DFT results

r²SCAN with spin–orbit coupling gives triclinic C10H8ClMnN3O2 [No. 2] a magnetocrystalline anisotropy coefficient of 0.010 MJ/m³ and a magnetocrystalline energy of 0.017 meV per magnetic atom.

DFT-HSE06 predicts that the (001) surface of Sr2FeUO6 [P21/c] (ending in half a plane of Sr2O2 over 2 O, from the bulk band edges) has a surface ionization potential (IP) of 2.70 eV.